DFT results

compound & symmetry & functional & result \\
\hline
orthorhombic Ti$_2$PS$_{10}$ & P2$_1$2$_1$2, #18 & r2SCAN+rVV10 & unit cell volume 1243 Å³; number of atoms in the cell 52 \\
hexagonal NbMo$_2$CN$_2$ & P$\bar{6}$m2, #187 & PET-OMAD-S (machine-learned potential) & volume of the unit cell 61.34 Å³; number of atoms in the cell 6; volume per atom 10.22 Å³ \\
Li2Nb4O11 & C2/c & r2SCAN meta-GGA & conventional cell volume (Z = 4) 821.4 Å³ \\
monoclinic MgZr$_5$N$_6$ & C2/m, #12 & r2SCAN meta-GGA & conventional cell volume (24 atoms) 283.2 Å³ \\
Y3NiLiCuAl3 & P-62c & DFT (PBEsol) & conventional cell volume (18 atoms) 338.8 Å³ \\
trigonal NbZr$_2$O$_6$ & P$\bar{3}$m1, #164 & DFT (PBE) & volume of the unit cell (9 atoms) 98.33 Å³ \\
tetragonal ScGaAl$_2$ & P4/mmm, #123 & r2SCAN meta-GGA & volume of the conventional unit cell (Z = 1) 67.28 Å³ \\
cubic Li$_6$GeO$_4$Br$_2$ & F$\bar{4}$3m, #216 & r2SCAN meta-GGA & unit cell volume 707.2 Å³; number of formula units Z 4 \\
tetragonal TiNi$_2$Ga & P4/mmm, #123 & MS1 & unit cell volume (Z = 1) 50.54 Å³ \\
cubic Zr$_6$AuAg & Pm$\bar{3}$, #200 & r2SCAN meta-GGA & unit cell volume (8 atoms) 169.1 Å³; volume per atom 21.13 Å³ \\
triclinic Bi$_3$PdTa$_{12}$O$_{36}$ & P1, #1 & HSEsol & conventional cell volume (52 atoms) 654.2 Å³ \\
monoclinic Rb$_2$In$_2$As$_2$O & C2/m, #12 & r2SCAN+rVV10 & unit cell volume (Z = 2) 378.0 Å³ \\